Simulation summary

At the r2SCAN+rVV10 level, Rb3La2NpS6 in #12 shows a magnetic moment of 0.00 μB per atom.

At the r2SCAN+U level, Ba2LaUO6 in #87 shows a magnetic moment of 0.00 μB per atom.

According to SOGGA11, SrOsFeO6 in P-31m (remark: not the ground state) has a magnetic moment of 0.31 μB per atom.

According to PBEsol+SOC, CoPd4Al5 in #123 has a magnetic moment of 0.06 μB per atom.

At the r2SCAN+U level, FeGaIrO6 in #163 shows a magnetic moment of 0.00 μB per atom.

According to r²SCAN, ZnScNb2N5 in #123 has a magnetic moment of 0.00 μB per atom.

At the r2SCAN+rVV10 level, BiRhSe in #198 shows a magnetic moment of 0.00 μB per atom.

At the r²SCAN level, BaAgScSe3 in Cmcm shows a magnetic moment of 0.00 μB per atom.

At the r²SCAN level, Na3AgSn2(OH)2F10 in P1 shows a magnetic moment of 0.00 μB per atom.

At the r2SCAN+rVV10 level, BAsO3Se in P1 shows a magnetic moment of 0.00 μB per atom.

At the LAK level, Ti3Pd2PtIn3 in #189 shows a magnetic moment of 0.25 μB per atom.

At the SCAN level, BaLaFeO4 in #107 shows a magnetic moment of 0.68 μB per atom.

According to r²SCAN, Ti2Co2Ga in #127 has a magnetic moment of 0.00 μB per atom.

According to r²SCAN, Ba5Fe8Co2As10 in I4/m has a magnetic moment of 0.00 μB per atom.

In experiments on unstrained FeGe (B20, P213), the saturation moment per atom is 0.5 μB (bulk, field-saturated helimagnet). According to GGA-PBEsol, hexagonal FeGe in #191 (under biaxial strain of -3% in the (10-10) plane) has a magnetic moment of 0.56 μB per atom.

According to r²SCAN, Y3Sc3Ni in #12 has a magnetic moment of 0.00 μB per atom.

At the r²SCAN level, ScVO4 in #2 shows a magnetic moment of 0.00 μB per atom.

At the r²SCAN level, TiVN in #119 shows a magnetic moment of 0.08 μB per atom.

At the GGA-PBEsol level, La2NiP2 in #194 shows a magnetic moment of 0.00 μB per atom.

At the r²SCAN level, Hf2TiNbGa2 in #26 shows a magnetic moment of 0.00 μB per atom.

According to GGA-PBEsol, Mn3Cu3Se8 in #166 (parallel spin configuration) has a magnetic moment of 0.52 μB per atom.

According to optB86b-vdW, Ti4O7 in P-1 has a magnetic moment of 0.07 μB per atom.

At the r²SCAN level, Li8Al2S7 in #2 shows a magnetic moment of 0.00 μB per atom.

At the r²SCAN level, Ag6TcF12 in #148 shows a magnetic moment of 0.05 μB per atom.